Calculated properties

When triclinic Gd16ScAl15O47 (P1, #1) is calculated with r²SCAN, the cell volume V is 839.0 Å³ and the number of formula units Z is 1. When orthorhombic HgBe3S2Se2 (Pmm2, #25) is calculated with r²SCAN, the cell volume V is 146.8 Å³ and the number of atoms in the cell is 8. We ran r²SCAN on tetragonal Mg2HfZrRh2Ga2 (P-4m2, #115) and found that its cell volume V is 136.3 Å³ and its number of formula units Z is 1. We ran PET-OMAD-S (machine-learned potential) on hexagonal SiSn (P6_3/mmc, #194) and found that its cell volume V is 88.57 Å³ and its number of atoms in the cell is 4. We ran r²SCAN on monoclinic LiNdO2 (P2_1/c, #14) and found that its cell volume V (Z = 4) is 197.9 Å³. When tetragonal NbRh3Ge2 (P4/mmm, #123) is calculated with SevenNet-0 (machine-learned potential), the cell volume V (6 atoms) is 89.73 Å³. When hexagonal RbLiOs2O6 (P6_3/mcm, #193) is calculated with r²SCAN, the cell volume V is 312.0 Å³ and the number of formula units Z is 2. When trigonal GeGa4Te7 (P-3m1, #164) is calculated with rev-vdW-DF2, the cell volume V is 321.0 Å³ and the number of formula units Z is 1. When PdSnS (P213) is calculated with HSE, the cell volume V (Z = 4) is 231.4 Å³ and the volume per atom is 19.29 Å³. We ran r2SCAN+rVV10 on monoclinic NiAuSn6Bi2 (C2, #5) and found that its cell volume V (20 atoms) is 496.8 Å³ and its volume per atom is 24.84 Å³. When TiIrAl5 (P4/mmm) is calculated with HSE, the cell volume V (Z = 1) is 112.8 Å³. When monoclinic SnGe2S3 (P2_1/m, #11) is calculated with MACE-MPA-0 (machine-learned potential) (remark: doubtful: it relaxed to a cell whose proportions differ from the given one's by over 8%), the cell volume V is 288.7 Å³ and the number of atoms in the cell is 12. We ran r²SCAN on cubic Ni4InSb12 (Im-3, #204) and found that its cell volume V is 792.5 Å³, its number of formula units Z is 2 and its volume per atom is 23.31 Å³. When orthorhombic Fe4Co (Fmmm, #69) is calculated with GGA-PBEsol, the cell volume V (20 atoms) is 218.1 Å³ and the volume per atom is 10.91 Å³. We ran r²SCAN on cubic CsGaO2 (Fd-3m, #227) and found that its cell volume V is 595.8 Å³ and its number of formula units Z is 8. We ran r2SCAN+D3(BJ)-ATM on triclinic C7H8O2Te (P-1, #2) and found that its cell volume V (36 atoms) is 385.6 Å³ and its volume per atom is 10.71 Å³. We ran MACE-MPA-0 (machine-learned potential) on Sr2N (R-3m) and found that its cell volume V (hexagonal axes) is 267.9 Å³, its number of atoms in the cell is 9 and its volume per atom is 29.77 Å³. We ran GGA-PBEsol on tetragonal La4Mn3O12 (I4/m, #87) and found that its cell volume V is 439.7 Å³ and its number of formula units Z is 2. We ran r2SCAN+rVV10 on Ca3(PO4)2 (R-3m) and found that its cell volume V (hexagonal axes) is 438.8 Å³ and its number of atoms in the cell is 39. When CaFe2O4-type CaGa2O4 is calculated with GGA-PBEsol, the cell volume V is 288.4 Å³, the number of formula units Z is 4 and the volume per atom is 10.30 Å³. When L12 PdPt3 is calculated with r²SCAN, the cell volume V (4 atoms) is 60.81 Å³. We ran r2SCAN+rVV10 on orthorhombic LuTe2 (Immm, #71) and found that its cell volume V is 346.1 Å³, its number of formula units Z is 4 and its volume per atom is 28.84 Å³. We ran GGA-PBEsol on CaSnCd2O4 (Pmm2) and found that its cell volume V is 140.6 Å³ and its number of formula units Z is 1. When L12 LuAl3 (Pm-3m, #221) is calculated with r²SCAN, the cell volume V is 71.97 Å³ and the number of atoms in the cell is 4. When In2PSb (R3m) is calculated with PET-OMat-S (machine-learned potential), the cell volume V (hexagonal axes, 12 atoms) is 376.4 Å³ and the volume per atom is 31.36 Å³. When Sn3C2Ge (P3m1) is calculated with GGA-PBEsol, the cell volume V (6 atoms) is 117.1 Å³. When orthorhombic La2Mn2Rh3B4 (Fmmm, #69) is calculated with GGA-PBEsol, the cell volume V is 596.9 Å³ and the number of atoms in the cell is 44. We ran PET-OMat-S (machine-learned potential) on rhombohedral Lu3Ga2Al2N7 (R3m, #160) and found that its cell volume V (hexagonal axes) is 460.9 Å³ and its number of formula units Z is 3. We ran SevenNet-l3i5 (machine-learned potential) on trigonal Li6OTe2 (P-3m1, #164) and found that its cell volume V is 154.4 Å³, its number of atoms in the cell is 9 and its volume per atom is 17.16 Å³. We ran HSE06+D3 on Cu2ZnSnS4 (I-4) and found that its cell volume V (16 atoms) is 309.6 Å³. When Pt3Pd3Ag3In2Si (Cmm2) is calculated with GGA-PBEsol, the cell volume V (Z = 2) is 381.2 Å³ and the volume per atom is 15.89 Å³. When ScAuGe (F-43m) is calculated with GGA-PBEsol, the cell volume V is 237.2 Å³, the number of formula units Z is 4 and the volume per atom is 19.77 Å³.